Simulation summary

## SiNO glass (atomic ratio Si:N:O = 36.4:18.2:45.5), substitutional Ga on the Si site
DFT-HSE06 results
remark: this method failed its lab check in oxides; a learned potential made the glass; HSE06 spreads holes too much in silica; the carrier often lies away from the defect
std. dev. of the 0/-1 charge transition level (above VBM, over sites): 0.35 eV

## TiO glass (atomic ratio Ti:O = 33.3:66.7), substitutional Eu on the Ti site
DFT-HSE06 results
remark: this method failed its lab check; a learned potential made the glass
std. dev. of the 0/-1 charge transition level (above VBM, over sites): 0.17 eV
std. dev. of the -1/-2 charge transition level (above VBM, over sites): 0.31 eV

## HfSiO glass (atomic ratio Hf:Si:O = 16.7:16.7:66.7), Si-on-Hf antisite
DFT-HSE06 results
remark: this method failed its lab check; a learned potential made the glass
std. dev. of the 0/-2 charge transition level (above VBM, over sites): 0.28 eV

## amorphous Al2SiO5, Co on Al's site
DFT-HSE06 results
remark: this method failed its lab check; a learned potential made the glass; HSE06 spreads holes too much in silica
std. dev. of the +1/0 charge transition level (above VBM, over sites): 0.28 eV
std. dev. of the 0/-1 charge transition level (above VBM, over sites): 0.43 eV

## amorphous TeO2, Ta on Te's site
DFT-HSE06 results
remark: this method failed its lab check; a learned potential made the glass; the carrier often lies away from the defect
std. dev. of the +1/0 charge transition level (above VBM, over sites): 0.21 eV
std. dev. of the 0/-1 charge transition level (above VBM, over sites): 0.19 eV
std. dev. of the +1/-1 charge transition level (above VBM, over sites): 0.15 eV

## GeO glass (atomic ratio Ge:O = 33.3:66.7), substitutional In on the Ge site
DFT-HSE06 results
remark: this method failed its lab check; a learned potential made the glass; only 2 of 6 sites gave a value
std. dev. of the -1/-2 charge transition level (above VBM, over sites): 0.09 eV

## ZrO glass (atomic ratio Zr:O = 33.3:66.7), Au interstitial
DFT-HSE06 results
remark: this method failed its lab check; a learned potential made the glass
std. dev. of the +3/+2 charge transition level (above VBM, over sites): 0.34 eV
std. dev. of the +2/+1 charge transition level (above VBM, over sites): 0.09 eV
std. dev. of the +1/0 charge transition level (above VBM, over sites): 0.18 eV
std. dev. of the 0/-1 charge transition level (above VBM, over sites): 0.20 eV
std. dev. of the +3/+1 charge transition level (above VBM, over sites): 0.19 eV
std. dev. of the +1/-1 charge transition level (above VBM, over sites): 0.15 eV

## SnO glass (atomic ratio Sn:O = 33.3:66.7), substitutional Br on the O site
DFT-HSE06 results
remark: this method failed its lab check; a learned potential made the glass; only 3 of 6 sites gave a value; often metastable; the carrier often lies away from the defect
std. dev. of the +1/-1 charge transition level (above VBM, over sites): 0.19 eV

## AlMgO glass (atomic ratio Al:Mg:O = 28.6:14.3:57.1), substitutional Te on the Al site
DFT-HSE06 results
remark: this method failed its lab check; a learned potential made the glass
std. dev. of the +3/+2 charge transition level (above VBM, over sites): 0.63 eV
std. dev. of the +2/+1 charge transition level (above VBM, over sites): 0.24 eV
std. dev. of the +1/0 charge transition level (above VBM, over sites): 0.29 eV
std. dev. of the +3/+1 charge transition level (above VBM, over sites): 0.41 eV

## SiO glass (atomic ratio Si:O = 33.3:66.7), substitutional Hf on the Si site
DFT-HSE06 results
remark: this method failed its lab check; a learned potential made the glass; HSE06 spreads holes too much in silica
std. dev. of the +1/0 charge transition level (above VBM, over sites): 0.17 eV
std. dev. of the 0/-1 charge transition level (above VBM, over sites): 0.24 eV

## ZnSnO glass (atomic ratio Zn:Sn:O = 20:20:60), substitutional Cl on the O site
DFT-HSE06 results
remark: this method failed its lab check; a learned potential made the glass; often metastable
std. dev. of the +1/-1 charge transition level (above VBM, over sites): 0.30 eV

## HfO glass (atomic ratio Hf:O = 33.3:66.7), substitutional P on the O site
DFT-HSE06 results
remark: this method failed its lab check; a learned potential made the glass
std. dev. of the +1/0 charge transition level (above VBM, over sites): 0.51 eV
std. dev. of the 0/-1 charge transition level (above VBM, over sites): 0.33 eV
std. dev. of the +1/-1 charge transition level (above VBM, over sites): 0.39 eV